Simulation summary

With revPBE0, we obtain for RuAsP (Pmn21, no. 31) (ε_biax = +2% in the (001) plane) a calculated energy gap of 1.6 eV. Measurements on unstrained RuAsP (phase not stated) find an optical gap of 0.8 eV (298 K, approximate, sintered powder, diffuse reflectance).

With r²SCAN, we obtain for LaAgOTe (P4/nmm, no. 129) a calculated energy gap of 2.0 eV.

Calculations on dolomite-type barium titanium borate with GW (G0W0 from r2SCAN) yield a calculated energy gap of 5.0 eV.

Calculations on Mg3MoO6 (R-3, no. 148) with HSE yield a calculated energy gap of 3.8 eV.

With HSE, we obtain for ZrSnO4 (Pmn21, no. 31) a calculated energy gap of 3.8 eV.

With r2SCAN0, we obtain for Cs2HfF6 (P-3m1) a calculated energy gap of 10.9 eV.

With r²SCAN, we obtain for silver gallium selenide (P-4m2, no. 115) a calculated energy gap of 0.4 eV. Experimentally, AgGaSe2 (chalcopyrite, I-42d) has a band gap of 1.8 eV (298 K, direct).

With HSE, we obtain for CsAcCoO4 (P21/m, no. 11) a calculated energy gap of 3.2 eV.

Calculations on HgZnCdSe3 (Cc, no. 9) (+1% [010] uniaxial strain) with GGA-PBEsol (remark: doubtful: the gap is so narrow that the bands may be crossed or inverted) yield a calculated energy gap of 0.1 eV.

Calculations on K2OsBr6 (Fm-3m) with MN15-L (remark: doubtful: the run may have ended in a false, metastable or unconverged electronic or spin state) yield a calculated energy gap of 0.0 eV.

Calculations on YbPt5 (P6/mmm, no. 191) with AM05 yield a calculated energy gap of 0.0 eV.

With r2SCAN+rVV10, we obtain for C14H17ClN2 (P-1, no. 2) a calculated energy gap of 4.1 eV.

Calculations on Nb8Ni2PdSb4 (I-42m, no. 121) with HSE yield a calculated energy gap of 0.0 eV.

With HSE, we obtain for Pt(NH3)2(NO2)2 (C2/m, no. 12) a calculated energy gap of 3.8 eV.

Calculations on CdAt2 (I-42d) with DSH yield a calculated energy gap of 3.3 eV.

Calculations on Zn4S2SeTe (Pm, no. 6) (+0.8% [100] uniaxial strain) with r²SCAN yield a calculated energy gap of 1.4 eV.

With HSE, we obtain for rubidium sesquioxide (P1, no. 1) a calculated energy gap of 0.0 eV.

Calculations on Mg2BeHg3Te6 (P3m1) (on the lattice of Mg2BeCd3Te6) with HSE yield a calculated energy gap of 0.7 eV.

With HSE, we obtain for Hg3TeI4 (Cc, no. 9) a calculated energy gap of 2.2 eV.

Calculations on silicon diselenide (I4/mcm, no. 140) with GW (G0W0 from r2SCAN) yield a calculated energy gap of 3.4 eV. In the lab, SiSe2 (phase not stated) shows a band gap of 2.4 eV.

Calculations on SrRuF5 (C2/c, no. 15) with HSE yield a calculated energy gap of 2.7 eV.

With r²SCAN, we obtain for ScMgZrRu (P4mm, no. 99) a calculated energy gap of 0.0 eV.

With HSE, we obtain for CrAu5 (C2/m) (remark: not the ground state) a calculated energy gap of 0.0 eV.

Calculations on WSn3Se8 (P3m1) with HSE yield a calculated energy gap of 0.0 eV.